Calculated properties

- Ir<sub>2</sub>MnO<sub>9</sub>Sr<sub>3</sub> (space group P6<sub>3</sub>mc): PBE+U unit cell volume (30 atoms) 397.5 Å³
- Heusler LuCu2In (space group Fm-3m): r²SCAN unit cell volume 274.6 Å³, number of atoms in the cell 16, volume per atom 17.16 Å³
- Pd<sub>2</sub>S<sub>5</sub>SeSn<sub>2</sub> (space group Cm): rVV10 unit cell volume 491.7 Å³, number of formula units Z 2
- Cd<sub>2</sub>HgS<sub>4</sub>Zn (space group P3m1): BLYP unit cell volume 211.8 Å³, number of atoms in the cell 8
- Ga<sub>4</sub>S<sub>2</sub>SeTe (space group P3m1): SevenNet-0+D3(BJ) (machine-learned potential) unit cell volume (8 atoms) 192.8 Å³, volume per atom 24.10 Å³
- TaVMoCu (space group F-43m): LDA unit cell volume 226.1 Å³, number of atoms in the cell 16
- Cd<sub>3</sub>MoN<sub>4</sub> (space group Pmn2<sub>1</sub>): r2SCAN+rVV10 unit cell volume (Z = 2) 241.1 Å³
- AlGaP<sub>2</sub> (space group P-4m2): GFN1-xTB (tight binding) unit cell volume 87.69 Å³, number of atoms in the cell 4
- BeLuTcZr (space group P4mm): r²SCAN unit cell volume (Z = 1) 71.40 Å³
- AgF<sub>3</sub>Li<sub>2</sub> (space group Immm): PET-MAD-S 1.6 (machine-learned potential) unit cell volume 130.2 Å³, number of atoms in the cell 12
- Al2Te3 (space group C2/m): r2SCAN+D4 unit cell volume 676.4 Å³, number of formula units Z 4
- pašavaite (Pb<sub>2</sub>Pd<sub>3</sub>Te<sub>2</sub>): r2SCAN+rVV10 unit cell volume 330.8 Å³, number of atoms in the cell 14, volume per atom 23.63 Å³
- CdZnS2 (space group P-4m2): HSE06 unit cell volume 90.28 Å³, number of formula units Z 1
- Sr2La2O5 (space group Cmce): r²SCAN unit cell volume 574.2 Å³, number of atoms in the cell 36, volume per atom 15.95 Å³
- In<sub>2</sub>N<sub>4</sub>ScY (space group I-4m2): PBEsol unit cell volume 203.7 Å³, number of formula units Z 2, volume per atom 12.73 Å³
- Au2Ag2Al (space group I4/mmm): r2SCAN+SOC unit cell volume (10 atoms) 167.3 Å³
- H<sub>4</sub>KPd<sub>2</sub>Rb<sub>3</sub> (space group Amm2): PBEsol unit cell volume (20 atoms) 443.8 Å³
- As<sub>2</sub>GeSe<sub>4</sub> (space group R-3m): HSE06+D3 unit cell volume (hexagonal axes) 452.6 Å³, number of atoms in the cell 21, volume per atom 21.55 Å³
- Cs<sub>2</sub>GaInS<sub>3</sub>Te (space group C2/c): r2SCAN+rVV10 unit cell volume 2111 Å³, number of formula units Z 8
- Ag<sub>4</sub>Cd<sub>6</sub>Sr (space group P-6m2): MS-B86bl unit cell volume 247.6 Å³, number of formula units Z 1
- Cl<sub>6</sub>CuRb<sub>2</sub>Sb (space group P-3m1): PBE+D4 unit cell volume (10 atoms) 280.6 Å³, volume per atom 28.06 Å³
- Ge<sub>3</sub>N<sub>8</sub>Si<sub>3</sub> (space group Cc): PBEsol unit cell volume (56 atoms) 642.6 Å³
- CaLa<sub>2</sub>Pt<sub>2</sub> (space group P4/mbm): PBEsol unit cell volume 254.8 Å³, number of formula units Z 2
- Cl<sub>4</sub>HgN<sub>2</sub>Ti<sub>2</sub> (space group P2<sub>1</sub>/c): r2SCAN+rVV10 unit cell volume (Z = 6) 1082 Å³
- Ni5SnSb (space group P4/mmm): r²SCAN unit cell volume (Z = 1) 97.23 Å³
- Au<sub>2</sub>BaMgZn (space group C2): PBEsol unit cell volume 694.5 Å³, number of formula units Z 6, volume per atom 23.15 Å³
- GeSSe (space group P6<sub>3</sub>mc): rev-vdW-DF2 unit cell volume 128.3 Å³, number of atoms in the cell 6, volume per atom 21.38 Å³
- Mo<sub>4</sub>NbW (space group Cmmm): PBEsol unit cell volume 188.4 Å³, number of atoms in the cell 12, volume per atom 15.70 Å³
- GaPtSi (space group F-43m): r²SCAN unit cell volume 199.8 Å³, number of atoms in the cell 12
- LaO<sub>6</sub>OsTi (space group Cmm2): r²SCAN unit cell volume (Z = 4) 466.2 Å³
- Na2LiSc3Se6 (space group C2/m): r²SCAN unit cell volume 534.5 Å³, number of formula units Z 2
- LiNi<sub>3</sub>O<sub>6</sub> (space group C2/m): r2SCAN+U unit cell volume (20 atoms) 199.2 Å³